Calculations on HgZnS2 (P3m1) with PBEsol yield a lowest optical phonon at the zone centre (negative if imaginary) of 37.04 cm⁻¹.